Calculated properties

According to derived from the RPA on formation and cohesion (on PBEsol's orbitals), TiSb2 [I4/mcm] has a compound E_f per Sb atom (RPA) of -0.72 eV.